Simulation summary

Task: estimate the DFT (r2SCAN) result for Mo4W3V4 (I4/mmm).
Answer: nearest-neighbour V–V distance 2.65 Å, V–Mo nearest-neighbor distance 2.66 Å, V–W nearest-neighbor distance 2.68 Å and W–Mo nearest-neighbor distance 2.70 Å

Q: What does r2SCAN+rVV10 give for K3Tl3SrI8 (R-3m)?
A: The Sr–I nearest-neighbor distance is 3.29 Å, the K–I nearest-neighbor distance is 3.48 Å and the Tl–I nearest-neighbor distance is 3.49 Å.

Q: What does r2SCAN+U give for Ti3Fe7O15 (Cc)?
A: The Ti–O nearest-neighbor distance is 1.82 Å and the Fe–O nearest-neighbor distance is 1.93 Å.

Task: estimate the DFT (r2SCAN) result for La4RhInGe4 (C2/m).
Answer: Rh–Ge nearest-neighbor distance 2.55 Å, nearest-neighbour Ge–Ge distance 2.63 Å, In–Ge nearest-neighbor distance 3.02 Å and La–Ge nearest-neighbor distance 3.06 Å